Simulation summary

formula  space group  system  functional  remark  result  measured
NiO8Re2  P-3m1  ε_biax = +3% in the (0001) plane, all other strains zero  RS-DDH  -  magnetic moment 0.18 μB per atom  -
InSbSe3  Cmc21  2D form, 1L  GW (G0W0 from PBEsol)  -  theoretical band-gap energy 1.02 eV  bulk InSbSe3 (α, orthorhombic): band gap 1.1 eV
CaIr2NbTi  I-4m2  -  r²SCAN  -  unscreened intraband plasma energy 3.35 eV; lowest unscreened intraband plasma energy over electric-field directions 3.26 eV; position of the lowest plasmon resonance 12.98 eV; solar absorptance of an opaque sample 51 %; daylight transmittance of a 10 nm film 32 %; bandwidth of hyperbolic dispersion 0.00 eV  -
AgGaS5Zn3  P1  (021) surface, terminated by AgZn3GaS4 over S, from the bulk band edges  r²SCAN  -  VBM depth below vacuum 6.05 eV  -
LiO6RuSr3  R-3c  -  r²SCAN + SOC  -  orbital moment per O atom (M ∥ c) 0.003 μ_B; μ_orb of O (spins ∥ a) 0.003 μ_B  -
LiNbO2  P63/mmc  Cl_O  r²SCAN with HSE06 band edges  -  number of unpaired electrons (q = +1) 0.00; number of unpaired electrons (q = 0) 1  -
Fe6SbSr  P-1  -  r²SCAN  the magnetic order is undecided  magnetic moment 2.00 μB per atom  -
C6H4Br2S  P21/c  pressure: 1.5 GPa  DFT-LDA  doubtful  electron effective mass m* 4.81 mₑ  -
MgCd2O3  Cc  -  r²SCAN  -  C44 24.0 GPa; C55 21.4 GPa; C66 32.7 GPa; C15 17.9 GPa; C25 -13.0 GPa; C35 1.3 GPa  -
4H-SiC  P63mc  Ga on Si's site next to a vacancy of Si  HSE  Ga_Si–v_Si(-1) can rearrange into a lower defect; Ga_Si–v_Si can rearrange into a lower defect; v_Si can rearrange into a lower defect  Eb (energy released on pairing) for (Ga_Si–V_Si)^{-} formed from Ga_Si^{-} + V_Si^{0} -0.15 eV  -
Ag8Ga  I4/mmm  -  r²SCAN+SOC  -  average volume per atom 17.1 Å³/atom  -
Ca2MnIr3  R-3m  -  r²SCAN  -  intraband plasma frequency 2.62 eV; square root of the mean-square Fermi velocity 2.51 ×10⁵ m/s; electrical resistivity times electron MFP 20.1 ×10⁻¹⁶ Ω m²; plasma frequency along the direction where it is lowest 2.30 eV; ωp,max 2.77 eV; product of resistivity and electron mean free path along the most favourable axis 18.9 ×10⁻¹⁶ Ω m²  -
CaIn3Zn  I4mm  -  r²SCAN  -  principal EFG component Vzz at the Ca site 0.96 ×10²¹ V/m²; EFG asymmetry (Ca) 0.00; Ca quadrupolar coupling constant CQ (absolute value) 0.943 MHz; maximum calcium nuclear quadrupole resonance (NQR) frequency 0.202 MHz; principal EFG component Vzz at the Zn site -2.33 ×10²¹ V/m²; EFG asymmetry (Zn) 0.00  -
Al4CO4  Cc  -  r²SCAN  -  theoretical density 2.87 g/cm³; energy above the lowest-energy combination of other phases 20 meV/atom; cohesive energy of the solid 6.20 eV per atom  -
Co2PSiY  I4mm  -  r²SCAN + SOC  -  orbital moment per Co atom (M ∥ c) 0.022 μ_B  -
amorphous Hf0.56Sc0.25Si0.11Al0.08O1.84  -  -  r²SCAN with HSE06's shift  a learned potential made the glass  theoretical E_Tauc 5.569 eV; refractive index at a wavelength of 633 nm 1.998  -
Au2GaZn3  Pmc21  -  r²SCAN  -  reflectivity (450 nm) 73 %; reflectivity (550 nm) 76 %; reflectivity (633 nm) 76 %; reflectivity (650 nm) 77 %  -
Cu3Ni3Sn2  P-3m1  2/2 superlattice  GGA-PBEsol  -  N(E) within ~0.4 eV of EF 0.515 states/eV per atom  -
GdFe2Si2  I4/mmm  (001) surface, ending in half a plane of Gd over Si  r²SCAN  -  E_vac − EF 2.36 eV  -
CoGaSc2  -  (110)-cut slab, ≈9 Å thick, Ga → Al substitution at the outermost Ga sites  GGA-PBEsol  -  average nearest-neighbour interatomic distance 2.533 angstrom; thickness t measured between outermost atomic centres 7.294 angstrom; minimum distance d_min from a substitution site to any atom in the rest of the slab 2.754 angstrom  -
orthorhombic AgInS2  -  -  r²SCAN  -  electron effective mass along [001] 0.14 mₑ; effective mass of electrons along the crystallographic a axis 0.15 mₑ; electron m* (∥ b) 0.16 mₑ  -
Ca2Rh2Zn3  C2/m  -  r²SCAN  -  intraband plasma frequency 4.36 eV; square root of the mean-square Fermi velocity 5.79 ×10⁵ m/s; electrical resistivity times electron MFP 15.5 ×10⁻¹⁶ Ω m²; plasma frequency along the direction where it is lowest 3.48 eV; ωp,max 5.06 eV; product of resistivity and electron mean free path along the most favourable axis 12.6 ×10⁻¹⁶ Ω m²  -
Fe2TeO6  P42/mnm  temperature: 300  Boltzmann equation in PET-OMat, on a structure that the potential relaxed and DFT didn't  -  mean phonon thermal conductivity κph at 300 K from the Peierls-Boltzmann equation with a learned interatomic potential 16.48 W/m-K; κL along the highest-κL direction (BTE, MLIP, 300 K) 20.39 W/m-K; Boltzmann-transport lattice thermal conductivity κl along the poorest-conducting direction at 300 K from a machine-learned force field 14.53 W/m-K; κL,max/κL,min at 300 K (MLIP, BTE) 1.40; κL,avg (300 K, isotopically pure, BTE, MLIP) 16.69 W/m-K; average phonon linewidth as a percentage of frequency at 300 K from a BTE calculation with a machine learning potential (MLP) 1.28 %  -
Co2Pu  Fd-3m  -  GGA-PBEsol  doubtful  N(E) within ~0.2 eV of EF 2.327 states/eV per atom; spin polarization near EF 73.64 %; highest spin magnetic moment among all atomic sites 4.479 μ_B  -
C3H4N2OS  P21/c  -  r²SCAN+rVV10  -  ΔHf -0.29 eV per atom  -
MoB2(01−12) covered by RuAl(110)  -  -  r²SCAN+rVV10  -  interface separation energy 3.70 J/m^2; work of adhesion (limited to the metal's work of cohesion) 3.70 J/m^2; Young contact angle θY 68 deg; vertical distance across the interface 1.84 angstrom  -
ordered ScSe0.5S0.5  R-3m  -  r²SCAN  -  bulk modulus B 96 GPa  -
ordered Zr0.5Ti0.5Au2  P4/mmm  -  r²SCAN  -  mean atoms-in-molecules (AIM) basin volume for Zr 13.2 Å³; mean atoms-in-molecules (AIM) basin volume for Ti 10.4 Å³; mean atoms-in-molecules (AIM) basin volume for Au 20.9 Å³  -
RbReO4  I41/a  +1% biaxial strain in the (100) plane  r²SCAN  -  average volume per atom 18.9 Å³/atom  -
SrPt2As2  P21/c  -  r²SCAN  metallic, and in good metals electrons carry most of the heat  ratio of bulk modulus to shear modulus 3.25; speed of sound (longitudinal) 3.76 km/s; transverse sound velocity 1.76 km/s; average elastic wave velocity vm 1.98 km/s; characteristic Debye temperature Θ 217 K; minimum lattice contribution to the thermal conductivity 0.55 W/m-K  -
tetragonal Ta2Si(211)/cubic CoAl(110)  -  -  r²SCAN+rVV10  -  work of separation per unit area 4.28 J/m^2; shortest interatomic distance across the interface 2.11 angstrom; contact potential difference Φ(Ta2Si) − Φ(CoAl) -0.541 eV  -
PbInPuBr6  P-31c  -  r²SCAN+rVV10 shifted to the HSE06 gap  -  static refractive index n(0) 1.96; ε_inf 3.86; RI at 589 nm 2.03; long-wavelength Δn 0.043; Δn at 589 nm 0.046; direct absorption onset at α = 1 μm⁻¹ 2.76 eV  -